According to r²SCAN+rVV10, Eu2SnBr6 in R-3m has a magnitude of the spin contribution to the europium magnetic moment in the presence of SOC of 6.85 μ_B and a total spin magnetic moment with spin-orbit coupling of 13.93 μB per formula unit.
At the r2SCAN meta-GGA level, Mn2CuAu6 in P4_2/mnm shows a magnitude of the spin contribution to the manganese magnetic moment in the presence of SOC of 4.22 μ_B and a total spin magnetic moment with spin-orbit coupling of 8.85 μB per formula unit.
According to r2SCAN meta-GGA, FeTe2 (iron ditelluride) in Pa-3 has a magnitude of the spin contribution to the iron magnetic moment in the presence of SOC of 3.17 μ_B.
At the r²SCAN+rVV10 level, La8InBi5 in I-4 shows a magnitude of the spin contribution to the lanthanum magnetic moment in the presence of SOC of 0.20 μ_B and a total spin magnetic moment with spin-orbit coupling of 3.62 μB per formula unit.
According to r2SCAN meta-GGA, TlGd(CO3)2 in C2/c has a magnitude of the spin contribution to the gadolinium magnetic moment in the presence of SOC of 6.85 μ_B.
According to r²SCAN+U+rVV10, LiAgMnI4 in I-4 has a magnitude of the spin contribution to the manganese magnetic moment in the presence of SOC of 4.53 μ_B and a total spin magnetic moment with spin-orbit coupling of 5.00 μB per formula unit.
At the r²SCAN+rVV10 level, Fr2KYbI6 in Fm-3m shows a magnitude of the spin contribution to the ytterbium magnetic moment in the presence of SOC of 0.61 μ_B.
According to r²SCAN+U, Na2AgUCl8 in P2/m has a magnitude of the spin contribution to the uranium magnetic moment in the presence of SOC of 1.05 μ_B.